crystal & space group & system & functional & remark & result \\
\hline
Sr$_{3}$SbBO$_{3}$ & #194 & $\mathrm{O_{Sb}}$ center & r²SCAN with HSE06 band edges & - & (+1/0) defect level above the top of the valence band 1.43 eV; (+1/0) defect level below the bottom of the conduction band 1.50 eV; (0/−1) defect level above the top of the valence band 2.29 eV; (0/−1) defect level below the bottom of the conduction band 0.63 eV \\
Ta$_{2}$NbIn & #123 & - & WC & doubtful & Fermi-surface average of v$_{F}$ 3.461 10⁵ m/s \\
BaAl$_{2}$ & #191 & - & DFT (r2SCAN) & - & Al quadrupolar coupling constant C$_{Q}$ (absolute value) 6.58 MHz; highest Al NQR frequency 1.97 MHz \\
Ba$_{2}$InAsS$_{5}$ & #36 & n-type carriers & HSE06+SOC & - & thermopower S with 1e+18 carriers/cm³ at 900 K -673 μV/K; thermopower S with 1e+19 carriers/cm³ at 900 K -475 μV/K; thermopower S with 1e+20 carriers/cm³ at 900 K -276 μV/K; thermopower S with 1e+21 carriers/cm³ at 900 K -77 μV/K \\
Co2MnGa0.5Sb0.5 & Fm-3m & random alloy & DFT (r2SCAN) & - & mean first-shell distance R for Co–Ga pairs 2.50 Å; mean first-shell distance R for Co–Sb pairs 2.54 Å \\
UGeO4 & I41/amd & (101) surface, on: cation & r²SCAN+U & - & adsorption energy of CO at a cation site -0.32 eV; adsorption energy of H$_{2}$O at a cation site -0.79 eV; adsorption energy difference (CO minus H$_{2}$O) at a metal or metalloid cation site 0.47 eV \\
amorphous Ge15Te85 & - & - & r²SCAN+rVV10 & a learned potential made the glass; this method failed its lab check; its conductivities tend to be low & thermal conductivity at 100 K from Allen-Feldman theory 0.123 W/m-K; thermal conductivity at 150 K from Allen-Feldman theory 0.127 W/m-K; thermal conductivity at 200 K from Allen-Feldman theory 0.129 W/m-K; thermal conductivity at 250 K from Allen-Feldman theory 0.130 W/m-K; thermal conductivity at 400 K from Allen-Feldman theory 0.130 W/m-K; thermal conductivity at 500 K from Allen-Feldman theory 0.131 W/m-K \\
ordered BeTe$_{0.5}$Se$_{0.5}$ & #115 & - & r²SCAN+rVV10 & - & bulk modulus B$_{0}$ 69 GPa \\
Ta$_{2}$NiPd$_{6}$ & #69 & - & DFT (r2SCAN) & - & E$_{f}$ -0.34 eV per atom \\
SnB$_{2}$TiO$_{6}$ & #148 & (11-20)-plane biaxial strain: +1.6% & DFT (r2SCAN) & - & wavenumber of the lowest-lying optical phonon at the Brillouin zone centre (negative if imaginary) -107.5 cm⁻¹; ε$_{∞}$ (isotropic average) 5.210; directionally averaged long-wavelength refractive index 2.283 \\
HfTa$_{2}$Nb$_{2}$W$_{12}$Os$_{2}$ & #12 & (100) face & DFT (r2SCAN) & - & surface energy 3.14 J/m^2 \\
Gd$_{3}$FeO$_{6}$ & #36 & - & r²SCAN+U & - & shortest Fe–O distance 1.89 Å; shortest Gd–O distance 2.24 Å \\
Hf$_{2}$CrMn & #225 & - & SCAN & - & V/N 16.3 Å³/atom \\
Ti$_{2}$Ir$_{5}$Pt & #55 & - & DFT (r2SCAN) & - & Ti 3d electron count per atom (filled states) 2.8; E$_{F}$-referenced center of mass of the occupied Ti 3d partial DOS -2.69 eV; Ir 5d electron count per atom (filled states) 7.9; E$_{F}$-referenced center of mass of the occupied Ir 5d partial DOS -3.31 eV; Pt 5d electron count per atom (filled states) 8.8; E$_{F}$-referenced center of mass of the occupied Pt 5d partial DOS -4.15 eV \\
Tl$_{3}$Ce$_{2}$CrSe$_{6}$ & #12 & - & r²SCAN+rVV10 & - & density of states at the Fermi level 0.49 per eV per atom \\
La$_{2}$AlGe$_{3}$ & #25 & - & DFT (r2SCAN) & - & Ge 4s electron count per atom (filled states) 1.3; E$_{F}$-referenced center of mass of the occupied Ge 4s partial DOS -8.99 eV; Ge 4p electron count per atom (filled states) 2.8; E$_{F}$-referenced center of mass of the occupied Ge 4p partial DOS -3.29 eV \\
TbPdAs & #62 & n-type carriers & r²SCAN+SOC & The undoped crystal's own electrons and holes change the coefficient by 10 μV/K or more up to 10¹⁹ per cm³ at 300 K, up to 10²⁰ at 600 K and up to 10²⁰ at 900 K, and the second set's often at heavier doping and lower temperature too. Those values hang on the overlap, and on giving electrons and holes the same relaxation time. r2SCAN can close a real gap. In the DFT code and without spin-orbit coupling, HSE06 gives these bands no gap & (S²σ/τ)_max at T = 300 K 15 ×10¹⁰ W/(m K² s); (S²σ/τ)_max at T = 600 K 41 ×10¹⁰ W/(m K² s); (S²σ/τ)_max at T = 900 K 60 ×10¹⁰ W/(m K² s) \\
HfFeIrAl & #216 & lattice fixed to that of HfFeIrIn & DFT (r2SCAN) & doubtful: the run may have ended in a false, metastable or unconverged electronic or spin state & total magnetic moment per atom 0.38 μ_B/atom \\
α-BaZn2As2 & Pnma & - & DFT (r2SCAN) & - & max. polar LO freq. 229 cm⁻¹ \\
Mg$_{2}$Cd$_{2}$SeTe$_{3}$ & #38 & - & DFT (r2SCAN) & - & wavenumber of the lowest-lying optical phonon at the Brillouin zone centre (negative if imaginary) 30.84 cm⁻¹; average κ$_{L}$ at 300 K 5.287 W/m-K; orientation-averaged phonon thermal conductivity at 300 K for isotopically pure material 5.431 W/m-K \\
Ca$_{2}$HfO$_{4}$ & #61 & - & DFT (r2SCAN) & - & G-modulus 67.3 GPa; E 173 GPa; lateral contraction ratio ν 0.29; theoretical density 5.57 g/cm3; bulk modulus (K) 136 GPa; elastic anisotropy index Aᵁ 0.12 \\
MgCu$_{9}$In$_{2}$ & #166 & - & DFT (r2SCAN) & - & volume-specific absorption cross-section σ$_{abs}$/V of a small sphere in H₂O (400–700 nm) 19 μm²/μm³; volume-specific absorption cross-section σ$_{abs}$/V of a small sphere in H₂O (700–1350 nm) 2.6 μm²/μm³ \\
Ti$_{3}$Hf/a-HfSiO$_{4}$ gate stack & - & - & r²SCAN with HSE06 band edges & a learned potential made the glass; doubtful & hole Schottky barrier 4.881 eV \\
MoIr & P4/mmm & - & MACE-MPA-0 (machine-learned potential) & - & wavenumber of the lowest-lying optical phonon at the Brillouin zone centre (negative if imaginary) 119.3 cm⁻¹ \\